Calculated properties

compound & space group & functional & density (RPA) [g/cm^3] & lab value \\
\hline
CaSO4·2H2O & C2/c & derived from the RPA on the volume (on r²SCAN's orbitals) & 2.338 & density 2.3 g/cm³ (alabaster, massive) \\